DFT-r2SCAN predicts that Mo5Al [C2/m] has a unit cell volume (Z = 2) of 185.6 Å³. PBE+D3 gives zinc-blende cadmium(II) selenide a unit cell volume (8 atoms) of 228.2 Å³. r2SCAN+rVV10 gives Cs$_2$GeI$_4$ [Fmm2] a conventional cell volume of 1292 Å³ and a number of formula units Z of 4. DFT-r2SCAN predicts that TiPdSn [P-62m] has a cell volume of 158.9 Å³ and a number of formula units Z of 3. DFT-r2SCAN gives CdIn$_2$Te$_2$Se$_2$ [C2] a unit cell volume of 461.5 Å³ and a number of formula units Z of 2. rev-vdW-DF2 gives AgInTe$_2$ (silver indium ditelluride) [R3m] a conventional cell volume (hexagonal axes, Z = 3) of 332.2 Å³. DFT-r2SCAN predicts that TlPF$_6$ (thallous hexafluorophosphate) [R-3] has a volume of the unit cell (hexagonal axes) of 345.4 Å³ and a number of formula units Z of 3. DFT (LDA) gives InGeSbTe$_3$ [P3m1] a unit-cell volume of 172.1 Å³ and a number of formula units Z of 1. rVV10 predicts that VNi$_3$Te$_8$ [C2/m] has a cell volume of 601.4 Å³ and a number of formula units Z of 2. DFT-HSE06 predicts that Ge$_2$AsP [P6$_3$mc] has a unit cell volume of 203.0 Å³ and a number of atoms in the cell of 8. PET-OMat-S (machine-learned potential) predicts that TiSnO$_4$ [Cmmm] has a cell volume of 140.0 Å³ and a number of formula units Z of 2. r2SCAN+rVV10 predicts that Cs2CeIn2As4 [C2/m] has a cell volume (18 atoms) of 572.2 Å³ and a volume per atom of 31.79 Å³. HSEsol predicts that KMgBO$_3$ [P2$_1$3] has a cell volume of 310.1 Å³ and a number of formula units Z of 4. MACE-MPA-0 (machine-learned potential) predicts that Ni$_2$Si (dinickel silicide) [Fm-3m] has a volume of the unit cell of 151.5 Å³, a number of atoms in the cell of 12 and a volume per atom of 12.63 Å³. PET-MAD-S 1.6 (machine-learned potential) gives BaInO$_6$I [P312] a unit cell volume of 146.1 Å³ and a number of formula units Z of 1. r2SCAN+rVV10 gives FeSi-type ruthenium monosilicide [P2$_1$3] a unit-cell volume of 103.4 Å³ and a number of atoms in the cell of 8. MACE-MPA-0 (machine-learned potential) predicts that GdZn$_2$Al$_2$ [Fmmm] has a conventional cell volume of 377.2 Å³, a number of atoms in the cell of 20 and a volume per atom of 18.86 Å³. DFT-PBEsol gives ScB$_4$N$_5$ [I-4m2] a volume of the unit cell (Z = 2) of 142.4 Å³. DFT-r2SCAN predicts that Y$_3$ThFe$_8$ [R3m] has a cell volume V (hexagonal axes, Z = 3) of 602.6 Å³. DFT (LDA) predicts that RuIr [P4/mmm] has a unit cell volume of 26.97 Å³, a number of atoms in the cell of 2 and a volume per atom of 13.49 Å³. SevenNet-0 (machine-learned potential) predicts that TiVO$_4$ [Pmc2$_1$] has a unit cell volume of 203.1 Å³ and a number of atoms in the cell of 12. PET-OMat-S (machine-learned potential) gives delta-AuSn [P63/mmc] a conventional cell volume of 95.45 Å³ and a number of formula units Z of 2. r2SCAN+U+rVV10 gives Mn(N2H5)2(SO4)2 [P-1] a volume of the unit cell (25 atoms) of 217.5 Å³. r2SCANh predicts that NaBe$_4$P$_3$ [R-3m] has a unit cell volume (hexagonal axes) of 343.9 Å³, a number of atoms in the cell of 24 and a volume per atom of 14.33 Å³. PET-OMat-S (machine-learned potential) predicts that Cd2SSe [R3m] has a unit cell volume (hexagonal axes) of 335.8 Å³ and a number of atoms in the cell of 12. DFT-PBEsol gives Ta$_3$W$_2$V [P4/mmm] a cell volume V (6 atoms) of 96.97 Å³ and a volume per atom of 16.16 Å³. vdW-DF2 gives CoPd$_8$ [I4/mmm] a unit cell volume (Z = 2) of 297.7 Å³. DFT-HSE06 predicts that TaCo$_2$Ni [I-4m2] has a cell volume of 101.0 Å³ and a number of atoms in the cell of 8. DFT-PBEsol predicts that Li6MgF8 [Fm-3m] has a conventional cell volume (Z = 4) of 543.8 Å³. DFT (LDA) gives alpha-trisilicon tetranitride a cell volume of 289.8 Å³ and a number of formula units Z of 4. PET-OMat-S (machine-learned potential) predicts that Ni3Ga2Sn2 [C2/m] has a cell volume V (Z = 2) of 232.6 Å³. DFT-r2SCAN gives Lu$_2$Sc$_2$InN$_5$ [C2] a unit cell volume (Z = 4) of 500.6 Å³.